Computed values

1. NiTeO₃ in Pnma, #62: r²SCAN+U+rVV10 conventional cell volume 231.0 Å³, number of atoms in the cell 20
2. In4Ga4SSe7 in P3m1: PBE+D3(BJ) conventional cell volume 421.0 Å³, number of atoms in the cell 16